DFT results

At the DFT (r2SCAN) level, orthorhombic AlSnP14 (Pnma) shows a band centre from the Fermi level (filled shells, P 3p) of -5.41 eV.